First-principles data

Q: What does r2SCAN+U give for BaMn3(PO4)3 (Imma)?
A: The elastic constant (C44) is 33.1 GPa, the elastic constant (C55) is 44.0 GPa and the elastic constant (C66) is 47.6 GPa.

Task: estimate the DFT-r2SCAN result for LaSb2O4Br (P4/mmm).
Answer: hole mass (harmonic mean over directions) 0.805 m_e

Q: What does r2SCAN+U give for BaCoP2O7 (P-1) (absolute temperature 600 K)?
A: The frequency below which heat is carried (50%) is 50 cm-1 and the frequency below which heat is carried (90%) is 353 cm-1.

Task: estimate the DFT-r2SCAN result for Sc8C3Se2 (C2/m).
Answer: electrons per atom (filled shells, Sc 3d) 1.8, band centre from the Fermi level (filled shells, Sc 3d) -2.22 eV, electrons per atom (filled shells, C 2p) 3.5, band centre from the Fermi level (filled shells, C 2p) -2.54 eV, electrons per atom (filled shells, Se 4p) 4.7 and band centre from the Fermi level (filled shells, Se 4p) -4.78 eV

Q: What does DFT-r2SCAN give for Nb7Au (P4/mmm) (remark: without LO-TO splitting)?
A: The top optical phonon is 242 cm-1.

Task: estimate the DFT-r2SCAN result for YMg7 (I4/mmm).
Answer: shear modulus 21.7 GPa, Young's modulus 55.4 GPa, Poisson ratio 0.27, density 2.24 g/cm³, hydrostatic bulk modulus 40.6 GPa and universal anisotropy index 4.3

Task: estimate the DFT-r2SCAN result for the (021) surface of W3B (Cmcm).
Answer: work function 4.84 eV

Q: What does r2SCAN+rVV10 give for Cs3Sb2 (C2/c)?
A: The mean Bader basin volume (Cs) is 42.0 Å³ and the mean Bader basin volume (Sb) is 55.9 Å³.

Q: What does r2SCAN+rVV10 give for Cs2LiRuI6 (P-3m1)?
A: The energy above hull is 2 meV/atom, the cohesive energy is 2.91 eV/atom, the density is 5.00 g/cm³ and the formation energy with spin-orbit coupling is -1.039 eV/atom.

Q: What does TM give for Ni_Ir (next to 12 Ir) in RuIr (P-6m2) (Ni doping level: 25%) (remark: doubtful: the average over energy may be far from the value at the Fermi level itself, and can even change the other way)?
A: The density of states within about 0.4 eV of the Fermi level is 0.997 states/eV per atom.

Task: estimate the r2SCAN+rVV10 result for ordered RbSnSb0.5P0.5 (P3m1).
Answer: energy above hull 31 meV/atom, cohesive energy 2.90 eV/atom, density 4.50 g/cm³ and formation energy with spin-orbit coupling -0.405 eV/atom

Q: What does r2SCAN+rVV10 give for K3Sc2USe6 (C2/m)?
A: The net moment is 0.00 μB/atom.

Q: What does DFT-HSE06 give for CdIn2Cl2F2 (C2/m)?
A: The computed least direct gap is 3.33 eV and the computed band gap with spin-orbit coupling is 3.01 eV.

Task: estimate the r2SCAN+rVV10 result for K3TlPa2Te6 (C2/m).
Answer: mean electron mass 15.00 m_e

Q: What does HSEsol give for a sheet of NbMoS2Se2 (Cm) (number of layers: 2)?
A: The computed band gap is 0.00 eV.

Task: estimate the DFT-PBEsol result for CuAsP (P21/c).
Answer: bulk modulus 90 GPa

Task: estimate the DFT-HSE06 result for CaCrF5 (P21/c).
Answer: computed band gap 4.76 eV

Task: estimate the DFT-r2SCAN result for Sc4RuPd (P4/mmm).
Answer: log moment slope with log volume -1.56 and hydrostatic bulk modulus 80.5 GPa

Task: estimate the r2SCAN+rVV10 with HSE06 band edges result for R-3 CaPdF6(01-12) on P6322 BaAl2O4(10-10).
Answer: valence offset (film less substrate) -1.48 eV and conduction offset (film less substrate) -2.68 eV

Q: What does r2SCAN+U give for VSbO2Cl (P21/m)?
A: The electron mass (along b) is 0.43 m_e, the electron mass (at 4° from the normal to the bc plane) is 0.84 m_e and the electron mass (at 4° from c) is 1.9 m_e.

Task: estimate the r2SCAN+rVV10 with HSE06 band edges result for P21/c As2Se3(010) on Fm-3m GeTe(100).
Answer: valence offset (film less substrate) -1.31 eV and conduction offset (film less substrate) 0.37 eV

Q: What does DFT-r2SCAN give for Zr2Ru3In2 (I4/mmm)?
A: The density is 9.52 g/cm³, the cohesive energy is 5.45 eV/atom and the states at Fermi level is 0.166 per eV per atom.

Task: estimate the DFT-r2SCAN result for the (111) surface of KTl2ScF6 (Fm-3m) (remark: perhaps lowered by a distortion).
Answer: surface energy 0.23 J/m2

Task: estimate the r2SCAN+SOC result for electrons in B20 RhSi (P213) (remark: The undoped crystal's own electrons and holes change the coefficient by 10 μV/K or more up to 10²⁰ per cm³ at 300 K, up to 10²¹ at 600 K and up to 10²¹ at 900 K, and the second set's often at heavier doping and lower temperature too. Those values, of which some even have their sign reversed, hang on the overlap, and on giving electrons and holes the same relaxation time. HSE06 gives these bands no gap).
Answer: Seebeck coefficient at 600 K (doping 1e+18 per cm³) 23 μV/K, Seebeck coefficient at 600 K (doping 1e+19 per cm³) 22 μV/K, Seebeck coefficient at 600 K (doping 1e+20 per cm³) 17 μV/K and Seebeck coefficient at 600 K (doping 1e+21 per cm³) -34 μV/K